Simulation summary

According to LDA, HfIr2 (space group Cmmm) has a volume of the conventional unit cell of 185.7 Å³ and a number of atoms in the cell of 12.
According to HSE06+D3, SrC2 (space group Cmce) has a volume of the conventional unit cell of 220.4 Å³, a number of atoms in the cell of 12 and a volume per atom of 18.37 Å³.
According to r²SCAN+D3(BJ)-ATM, CuTa2O6 (space group P-1, No. 2) (remark: not the ground state) has a volume of the conventional unit cell (Z = 1) of 110.7 Å³.
At the HSE level, ScMn5 (space group F-43m, No. 216) (remark: not the ground state; doubtful) shows a volume of the conventional unit cell (24 atoms) of 460.8 Å³.
At the GFN1-xTB (tight binding) level, CSi15 (space group Amm2) shows a volume of the conventional unit cell of 651.4 Å³ and a number of atoms in the cell of 32.
According to PET-OMAD-S (machine-learned potential), Co2NiCu3Sn6 (space group R-3, No. 148) has a volume of the conventional unit cell (hexagonal axes, 36 atoms) of 623.0 Å³ and a volume per atom of 17.30 Å³.
According to HSE, RbBaBi (space group P6_3/mmc, No. 194) has a volume of the conventional unit cell (6 atoms) of 255.8 Å³.
At the GGA-PBEsol level, FeAu3 (space group Pm-3m, No. 221) (remark: not the ground state) shows a volume of the conventional unit cell (4 atoms) of 63.91 Å³.
At the PBEsol+D3(BJ) level, SrInP (space group P3m1, No. 156) shows a volume of the conventional unit cell (3 atoms) of 78.80 Å³.
According to r²SCAN, TaGe (space group P6_3/mmc, No. 194) has a volume of the conventional unit cell of 86.99 Å³ and a number of formula units Z of 2.
At the GGA-PBEsol level, NaCaYF6 (space group P3, No. 143) shows a volume of the conventional unit cell of 108.4 Å³ and a number of atoms in the cell of 9.
According to revTPSS, Ni2HfGa (space group P63/mmc) has a volume of the conventional unit cell (8 atoms) of 111.1 Å³.
At the GGA-PBEsol level, Au2Se (space group Cmcm, No. 63) shows a volume of the conventional unit cell of 265.7 Å³ and a number of formula units Z of 4.
At the GGA-PBEsol level, AlIn3C2O2 (space group P3m1, No. 156) shows a volume of the conventional unit cell of 121.9 Å³ and a number of formula units Z of 1.
At the r²SCAN level, CaLu2CF4 (space group R-3m, No. 166) shows a volume of the conventional unit cell (hexagonal axes, Z = 3) of 324.2 Å³.
According to vdW-DF3-opt2, zinc-blende CuCl has a volume of the conventional unit cell (8 atoms) of 154.5 Å³ and a volume per atom of 19.31 Å³.
At the r²SCAN+rVV10 level, Ti6AuZn (space group Pm-3, No. 200) shows a volume of the conventional unit cell of 129.0 Å³, a number of formula units Z of 1 and a volume per atom of 16.13 Å³.
At the r²SCAN level, AgPd3S4 (space group P2/m, No. 10) shows a volume of the conventional unit cell of 292.2 Å³ and a number of formula units Z of 2.
According to r²SCAN+rVV10, LiTlHgS2 (space group C2/m, No. 12) has a volume of the conventional unit cell (20 atoms) of 474.4 Å³.
According to GGA-PBEsol, Co2SbAsTe2 (space group P2_1, No. 4) has a volume of the conventional unit cell of 221.9 Å³ and a number of formula units Z of 2.
At the CHGNet 0.3.0 (machine-learned potential) level, Zn2Cd4SeTe5 (space group P3m1) shows a volume of the conventional unit cell of 393.5 Å³, a number of formula units Z of 1 and a volume per atom of 32.79 Å³.
At the r²SCAN+U level, AlV3O6F2 (space group Pmmn, No. 59) shows a volume of the conventional unit cell (Z = 2) of 240.7 Å³.
According to MACE-MPA-0 (machine-learned potential), Cd3SeTe2 (space group Imm2, No. 44) has a volume of the conventional unit cell (12 atoms) of 412.5 Å³.
At the HSE level, CaLaAu2Pb2 (space group P-3m1) shows a volume of the conventional unit cell (Z = 1) of 157.6 Å³ and a volume per atom of 26.27 Å³.
At the HSE06+D3 level, octahydridosilsesquioxane (Si2O3H2) shows a volume of the conventional unit cell (hexagonal axes) of 1079 Å³ and a number of atoms in the cell of 84.
According to GGA-PBEsol, BaSrBiTaO6 (space group R3, No. 146) has a volume of the conventional unit cell (hexagonal axes) of 454.6 Å³ and a number of formula units Z of 3.
According to GGA-PBE, Mg3HgO4 (space group Cmmm) has a volume of the conventional unit cell of 177.8 Å³ and a number of formula units Z of 2.
At the r²SCAN level, YAuOSe (space group Cmme) shows a volume of the conventional unit cell (Z = 4) of 300.8 Å³ and a volume per atom of 18.80 Å³.
At the r²SCAN level, TaReSi (space group Ima2) shows a volume of the conventional unit cell of 537.1 Å³, a number of formula units Z of 12 and a volume per atom of 14.92 Å³.
According to r²SCAN+rVV10, GeBi2Te4 (space group R-3m, No. 166) has a volume of the conventional unit cell (hexagonal axes) of 682.6 Å³, a number of formula units Z of 3 and a volume per atom of 32.50 Å³.
According to r²SCAN, Y3Zn3Al2 (space group Cmcm, No. 63) has a volume of the conventional unit cell (32 atoms) of 678.7 Å³ and a volume per atom of 21.21 Å³.
According to PET-OMat-S (machine-learned potential), ordered Al0.5In0.5P0.25As0.5Sb0.25 (space group Cmmm, No. 65) has a volume of the conventional unit cell (16 atoms) of 352.1 Å³.